Simulation summary

r²SCAN predicts that Sc3MoMn8 in P1 has a single-crystal elastic constant C24 of -4.3 GPa, a single-crystal elastic constant C25 of -3.0 GPa, a single-crystal elastic constant C26 of -3.6 GPa, a single-crystal elastic constant C34 of 1.9 GPa, a single-crystal elastic constant C35 of 3.8 GPa and a single-crystal elastic constant C36 of 1.7 GPa.